DFT results

With r2SCAN+rVV10 with HSE06 band edges, we obtain for a GaSe/HfNI heterobilayer an E_c(GaSe) - E_c(HfNI) of 0.504 eV.
Calculations on a CaFI/MgPSe3 heterobilayer with r2SCAN+rVV10 with HSE06 band edges yield an E_c(CaFI) - E_c(MgPSe3) of 1.76 eV.
Calculations on a WSe2/In2Se3-tet heterobilayer with r2SCAN+rVV10 with HSE06 band edges yield an E_c(WSe2) - E_c(In2Se3-tet) of 0.449 eV.
With r2SCAN+rVV10 with HSE06 band edges, we obtain for a MgI2/PdSe2 heterobilayer an E_c(MgI2) - E_c(PdSe2) of 1.16 eV.
Calculations on a GeSe/GaTe heterobilayer with r2SCAN+rVV10 with HSE06 band edges yield an E_c(GeSe) - E_c(GaTe) of 0.406 eV.
Calculations on a MgI2/HfNCl heterobilayer with r2SCAN+rVV10 with HSE06 band edges yield an E_c(MgI2) - E_c(HfNCl) of 1.63 eV.
With r2SCAN+rVV10 with HSE06 band edges, we obtain for a CdCl2/Bi2Se3 heterobilayer an E_c(CdCl2) - E_c(Bi2Se3) of 1.86 eV.
With r2SCAN+rVV10 with HSE06 band edges, we obtain for a GeS/PtSTe heterobilayer an E_c(GeS) - E_c(PtSTe) of 0.672 eV.
With r2SCAN+rVV10 with HSE06 band edges, we obtain for a ZrNCl/ZrSe2 heterobilayer an E_c(ZrNCl) - E_c(ZrSe2) of 0.416 eV.
Calculations on a WSi2N4/SiH heterobilayer with r2SCAN+rVV10 with HSE06 band edges yield an E_c(WSi2N4) - E_c(SiH) of -0.295 eV.
Calculations on a HfSSe/SnS2 heterobilayer with r2SCAN+rVV10 with HSE06 band edges yield an E_c(HfSSe) - E_c(SnS2) of 0.134 eV.
Calculations on ZrNCl on InSe with r2SCAN+rVV10 with HSE06 band edges yield an E_c(ZrNCl) - E_c(InSe) of -0.470 eV.